First-principles data

Bi$_2$LaF$_{11}$ in Ibam | r²SCAN | cell volume (Z = 4): 964.9 Å³
Cd$_4$SSe$_3$ in C2/m | GGA-PBEsol | cell volume: 345.9 Å³ | number of formula units Z: 2 | volume per atom: 21.62 Å³
BiPb$_2$GaO$_6$ in Fm-3m | SevenNet-l3i5 (machine-learned potential) | cell volume: 555.7 Å³ | number of atoms in the cell: 40
Bi$_7$SbS$_{12}$ in Pm | r2SCAN+D3(BJ) | cell volume: 498.9 Å³ | number of formula units Z: 1 | volume per atom: 24.95 Å³
InN in F-43m | PBE0 | cell volume (Z = 4): 123.7 Å³ | volume per atom: 15.46 Å³
half-Heusler AgMgAs | GGA-PBE | cell volume (Z = 4): 254.5 Å³
PdTe in Cmcm | SOGGA | cell volume (Z = 4): 165.6 Å³
TiHf$_2$Se$_4$Te$_2$ in Cm | r2SCAN+D3(BJ) | cell volume (Z = 2): 471.4 Å³
SnCd$_2$SiAs$_4$ in I-4 | HSE | cell volume: 416.9 Å³ | number of formula units Z: 2
NiTe in R3m | GGA-PBEsol | cell volume (hexagonal axes, Z = 9): 330.8 Å³
Co2Cu3 in R-3m | r²SCAN | cell volume (hexagonal axes, Z = 3): 167.3 Å³ | volume per atom: 11.15 Å³
GaSrB$_2$O$_6$ in R-3 | HSE | cell volume (hexagonal axes, Z = 3): 341.6 Å³ | volume per atom: 11.39 Å³